Computed values

| Formula | Space group | Functional | Remark | Result |
|---|---|---|---|---|
| Hf2In3 | P4/m | DFT (r2SCAN) | - | mean interband ε2 from 800 to 2500 nm 32 |
| melt-quenched amorphous Ge₂₀Te₃₈S₄₂ | - | r2SCAN+rVV10 | a learned potential made the glass; the alloy has partly unmixed; this method failed its lab check; its conductivities tend to be low | Allen-Feldman thermal conductivity (100 K) 0.123 W/(m K); Allen-Feldman thermal conductivity (150 K) 0.133 W/(m K); Allen-Feldman thermal conductivity (200 K) 0.138 W/(m K); Allen-Feldman thermal conductivity (250 K) 0.140 W/(m K); Allen-Feldman thermal conductivity (400 K) 0.144 W/(m K); Allen-Feldman thermal conductivity (500 K) 0.145 W/(m K) |